DFT results

- NiF3 [R-3, no. 148], (10-11) slab, top layer a half layer of Ni, then F: r²SCAN+U (remark: The electron affinity lies outside the usual range, so it may be wrong) surface energy γ 0.85 J/m²
- LaIn2 [Imma, no. 74], (103) slab: r2SCAN meta-GGA surface energy γ 0.78 J/m²
- α-FeSi2, (001) slab, d_slab = 15.3 Å: DFT-LDA (remark: doubtful: it includes the strain energy of another functional's geometry) surface energy γ 2.42 J/m²
- NaYO2 [C2/c], (001) surface: r2SCAN meta-GGA surface energy γ 0.83 J/m²
- V12Ni3Ga4N4S [R3], (3-2-12) surface, no spin: r2SCAN meta-GGA surface energy γ 2.44 J/m²
- ScFe6Ga6 [Immm, no. 71], (011) slab, top layer a half layer of Fe, then Ga: r2SCAN meta-GGA surface energy γ 1.90 J/m²
- TaCu3Po4 [P-43m, no. 215], (311) slab: r2SCAN meta-GGA (remark: perhaps lowered by a distortion) surface energy γ 0.43 J/m²
- Ba3GeO5 [P4/ncc, no. 130], (100) slab, top layer Ba, then O: r2SCAN meta-GGA surface energy γ 0.74 J/m²
- Cd2ZnSe2S [Imm2, no. 44], (130) slab: r²SCAN+rVV10 surface energy γ 0.63 J/m²
- Pt2AgGa2 [P4/mbm], (100) surface, 3.7 Å film: r2SCAN meta-GGA surface energy γ 1.51 J/m²
- LiPtAl2 [Fm-3m, no. 225], (111) slab, alternative termination: r2SCAN meta-GGA surface energy γ 1.28 J/m²
- CrGa4 [Pnnm], (100) surface: r2SCAN meta-GGA surface energy γ 0.81 J/m²
- ordered K1.5Na0.5SO4 [P-3m1, no. 164], (0001) slab, top layer a half layer of Na, then K: r2SCAN meta-GGA surface energy γ 0.48 J/m²
- YPdNiIn [F-43m, no. 216], (110) slab, d_slab = 9.3 Å: MACE-MPA-0 (machine-learned potential) surface energy γ 0.86 J/m²
- SiSe [Cmc2_1, no. 36], (010) slab: r2SCAN meta-GGA surface energy γ 0.04 J/m²
- RbSnBi [I-42d, no. 122], (103) slab: r2SCAN meta-GGA surface energy γ 0.21 J/m²